DFT results

Calculations on CoIn2SnO6 (R3) with HSE06 hybrid DFT yield a largest unsigned sphere-projected magnetic moment among cobalt sites of 2.62 μB.